DFT results

Task: estimate the DFT-PBE result for Ba2NbSnO6 [P4/mmm].
Answer: conventional cell volume 152.9 Å³, number of formula units Z 1 and volume per atom 15.29 Å³